{"compound": "Ca1 O4 Y2", "space_group": "Cmcm, orthorhombic", "system": "N on the O site, under growth conditions most conducive to the defect, on the 4a site at (0, 0, 0)", "method": "r2SCAN with HSE06 band edges", "formation energy with Fermi level at valence band top (charge 0) [eV]": 1.80, "formation energy with Fermi level at valence band top (charge -1) [eV]": 3.86}
{"compound": "Rb2 S4 Zn3", "space_group": "Ibam, orthorhombic", "method": "DFT (r2SCAN)", "electronic permittivity": 4.20, "ionic permittivity": 4.93, "refractive index": 2.05, "birefringence": 0.172, "reflectance below the gap": 0.119, "electronic polarisability [Å³ per formula unit]": 26.6}
{"compound": "Ac3Ni2AlO9", "space_group": "P-3m1", "method": "DFT (r2SCAN)", "mean spins with what they induce (Ni) [μB]": 1}
{"compound": "Cu1 La2 Ni3 Sb4", "space_group": "P-4m2, tetragonal", "system": "121Sb Mössbauer spectrum", "method": "DFT (r2SCAN)", "mean isomer shift against InSb [mm/s]": 1.23}
{"compound": "In3 Sc10 Te3", "space_group": "P-62m, hexagonal", "system": "Sn on the In site, on 1 of 6 sublattice sites", "method": "DFT-PBEsol", "density of states within about 0.4 eV of the Fermi level [states/eV per atom]": 0.846}
{"compound": "La1 Mg1 Zn2", "space_group": "P6_3/mmc, hexagonal", "method": "DFT (r2SCAN)", "width of hyperbolic range [eV]": 0.00, "mean interband ε2 from 800 to 2500 nm": 32}
{"compound": "Cd1 Cu1 La1 Pd1", "space_group": "R3m, rhombohedral", "method": "WC", "computed band gap [eV]": 0.00}
{"compound": "B2 Ge1 Ni6", "space_group": "Immm, orthorhombic", "method": "DFT (r2SCAN)", "absorption of a small sphere in water (400 to 700 nm) [μm²/μm³]": 20, "absorption of a small sphere in water (700 to 1350 nm) [μm²/μm³]": 5.0}
{"compound": "Ag2 F6 Fe1", "space_group": "C2/m, monoclinic", "method": "DFT (r2SCAN)", "mean spins with what they induce (Fe) [μB]": 3.98}
{"compound": "Al1 Li1 Si2 Sr2", "space_group": "Ibam, orthorhombic", "method": "DFT (r2SCAN)", "mean Bader charge (Li) [e]": 0.84, "mean Bader charge (Sr) [e]": 1.32, "mean Bader charge (Al) [e]": 1.51, "mean Bader charge (Si) [e]": -2.50}
{"compound": "P1 Sc1 Se4", "space_group": "C2/m, monoclinic", "system": "temp. 600 K", "method": "r2SCAN+rVV10", "lattice thermal conductivity [W/(m K)]": 0.92, "isotopically pure lattice thermal conductivity [W/(m K)]": 0.93, "lattice thermal conductivity in 100 nm grains [W/(m K)]": 0.81, "lattice thermal diffusivity [mm²/s]": 0.59, "isochoric heat capacity [MJ/(m³ K)]": 1.57, "heat capacity weighted anharmonic linewidth percent of frequency": 3.8}
{"compound": "1T-PtS2", "system": "mobile electrons", "method": "HSE06 + spin-orbit coupling", "Seebeck coefficient at 300 K (doping 1e+18 per cm³) [μV/K]": -538, "Seebeck coefficient at 300 K (doping 1e+19 per cm³) [μV/K]": -342, "Seebeck coefficient at 300 K (doping 1e+20 per cm³) [μV/K]": -171, "Seebeck coefficient at 300 K (doping 1e+21 per cm³) [μV/K]": -96}